Calculated properties

crystal & symmetry & method & unit-cell volume [Å³] & number of atoms in the cell \\
\hline
ordered In$_{0.5}$Ga$_{0.5}$O & C2/c & PBEsol & 265.8 & 16 \\